Y3PdGa3Si2 (P-62m); DFT (r2SCAN); energy above the convex hull: 84 meV per atom; energy of cohesion: 4.61 eV atom⁻¹; DOS at E$_{F}$: 0.37 per eV per atom; γ$_{band}$: 7.92 mJ/(mol K²); crystallographic density D$_{x}$: 6.11 g/cm3
Hf$_{4}$PdZn$_{3}$ (P4/mmm); DFT (r2SCAN); energy above the convex hull: 50 meV per atom; energy of cohesion: 4.56 eV atom⁻¹; DOS at E$_{F}$: 0.51 per eV per atom; γ$_{band}$: 9.68 mJ/(mol K²); crystallographic density D$_{x}$: 11.87 g/cm3; energy of formation including the spin-orbit interaction: -0.316 eV atom⁻¹
Fe$_{67}$Zr$_{20}$B$_{13}$ amorphous alloy; DFT (r2SCAN) (remark: a learned potential made the glass); S$_{vib}$(300 K): 3.50 k_B per atom; zero-point energy per atom: 41.1 meV per atom
Ag2HfS3 (Cmce); DFT (r2SCAN); isochoric molar heat capacity at 50 K: 58.8 J/(mol K); isochoric molar heat capacity at 100 K: 96.6 J/(mol K); isochoric molar heat capacity at 200 K: 130.2 J/(mol K); isochoric molar heat capacity at 298 K: 139.8 J/(mol K); isochoric molar heat capacity at 600 K: 147.0 J/(mol K); isochoric molar heat capacity at 1000 K: 148.8 J/(mol K)
ZnO$_{3}$H$_{4}$ (P1); a learned potential, harmonic, at constant volume, without any electrons' part, on a structure that the potential relaxed and DFT didn't; MLIP harmonic C$_{V}$(298 K): 105.6 J/(mol K)
MgNiF$_{4}$ (I4$_{1}$md); r2SCAN+U; isochoric molar heat capacity at 50 K: 13.2 J/(mol K); isochoric molar heat capacity at 100 K: 48.6 J/(mol K); isochoric molar heat capacity at 200 K: 100.2 J/(mol K); isochoric molar heat capacity at 298 K: 122.4 J/(mol K); isochoric molar heat capacity at 600 K: 142.2 J/(mol K); isochoric molar heat capacity at 1000 K: 147.0 J/(mol K)
Al$_{8}$Si (I4/mmm); DFT (r2SCAN); energy above the convex hull: 64 meV per atom; energy of cohesion: 3.65 eV atom⁻¹; DOS at E$_{F}$: 0.38 per eV per atom; γ$_{band}$: 8.10 mJ/(mol K²); crystallographic density D$_{x}$: 2.88 g/cm3
TlSbF$_{4}$ (P2$_{1}$/c); DFT (r2SCAN); isochoric molar heat capacity at 50 K: 56.4 J/(mol K); isochoric molar heat capacity at 100 K: 89.4 J/(mol K); isochoric molar heat capacity at 200 K: 122.4 J/(mol K); isochoric molar heat capacity at 298 K: 135.0 J/(mol K); isochoric molar heat capacity at 600 K: 145.8 J/(mol K); isochoric molar heat capacity at 1000 K: 148.2 J/(mol K)